Computed values

r²SCAN+rVV10 gives monoclinic SbPO2Cl6 (space group #14) a nearest neighbours (P–O) of 1.51 Å, a nearest neighbours (P–Cl) of 1.97 Å, a nearest neighbours (Sb–O) of 2.07 Å and a nearest neighbours (Sb–Cl) of 2.32 Å.

r²SCAN+rVV10 with HSE06 band edges predicts that P-42_1m AgYTe2(100) with a P4/mmm PdHg(101) overlayer (remark: this method failed a lab check: a barrier's change between two metals on one substrate) has an electron barrier of 0.96 eV and a hole barrier of 0.47 eV.

r²SCAN predicts that orthorhombic Au4BaSi2 (space group #65) has an interband ε2 (0.5 eV) of 32, an interband ε2 (0.75 eV) of 21, an interband ε2 (1 eV) of 15, an interband ε2 (1.25 eV) of 14, an interband ε2 (1.5 eV) of 16 and an interband ε2 (2 eV) of 16.

r²SCAN+rVV10 predicts that a P4/mbm Nb3B2(100)/R-3 Pd20Te7(10-11) stack has a work of separation of 4.11 J/m², a shortest distance across of 2.11 Å and a contact potential of -1.39 eV.

r²SCAN predicts that MoP (space group I41md) has a colour CIELAB (L*) of 76, a colour CIELAB (a*) of -1, a colour CIELAB (b*) of 0.00 and a colour CIELAB (C*) of 1.

r²SCAN gives La5Ru3Al2 (space group I213) an elastic constant (C11) of 116 GPa, an elastic constant (C12) of 50.3 GPa and an elastic constant (C44) of 18.8 GPa.

HSE06 predicts that triclinic C8H16N2O12Se2V2 (space group #2) has a computed band gap of 3.68 eV.

GGA-PBEsol gives tetragonal AuNiTi2 (space group #99) ((100) biaxial strain, ε = -2.4%) a lowest optical phonon at the zone centre (negative if imaginary) of 130.0 cm⁻¹.

PBE0 predicts that a defect pair of a F interstitial defect and a substitutional S impurity at the O site in alpha-quartz silica (space group #154) (remark: S_O–F_i(+3) can rearrange into a lower defect; S_O–F_i(+3) may not be converged; the host may rearrange around S_O–F_i(+3); S_O(+2) may not be converged; the host may rearrange around S_O(+2); F_i(+1) can rearrange into a lower defect; F_i can rearrange into a lower defect) has a binding energy (positive if they attract) (S_O(+2) + F_i(+1) → S_O–F_i(+3)) of 2.18 eV.

HSE06 predicts that a defect pair of the Si vacancy and the Ge vacancy in zinc blende SiGe (space group #216) (ordered mixed crystal) (remark: v_Ge–v_Si(0) can rearrange into a lower defect; v_Ge–v_Si can rearrange into a lower defect) has a transition level above valence band (+1/0) of 0.10 eV, a transition level below conduction band (+1/0) of 1.00 eV, a transition level above valence band (0/-1) of 0.37 eV and a transition level below conduction band (0/-1) of 0.72 eV.

r²SCAN predicts that ZrTi2ZnC (space group P4/mmm) has a field gradient Vzz (Zr) of -20.0 ×10²¹ V/m², a field gradient's asymmetry (Zr) of 0.01, a quadrupole coupling size (Zr) of 85.2 MHz, a highest NQR line (Zr) of 25.6 MHz, a field gradient Vzz (Ti) of -13.3 ×10²¹ V/m² and a field gradient's asymmetry (Ti) of 0.04.

r²SCAN predicts that orthorhombic CsOCN (cesium cyanate) (space group #46) has an electron density of states mass of 0.54 m_e, an effective density of conduction states at 300 K of 1e+19 per cm³, a distance to the next conduction band of 1.49 eV, a hole mass of 7.7 m_e, a hole density of states mass of 17 m_e and an effective density of valence states at 300 K of 1.7e+21 per cm³.